[DFT-HSE06] SrCaMg4N4 (P-3m1, No. 164): net moment per formula unit = 0.00 μB
[r2SCAN+U] BaV15F48 (P-1, No. 2) (remark: the magnetic order is undecided): net moment per formula unit = 29.00 μB
[DFT-r2SCAN] W3Tc (Cmmm): net moment per formula unit = 0.00 μB
[r2SCAN+U+rVV10] MoF4 (I4/mmm, No. 139): net moment per formula unit = 0.00 μB